First-principles data

| crystal | symmetry | case | functional | RPBE adsorption energy of N [eV] |
|---|---|---|---|---|
| FeMnSi2 | P2_1 | (100) surface plane | RPBE | 0.12 |
| Rh3Y4 | I-43d | (211) surface plane | RPBE | -1.27 |